pyrochlore Dy2Sn2O7 by HSE06 => volume of the conventional unit cell 1116 Å³, number of atoms in the cell 88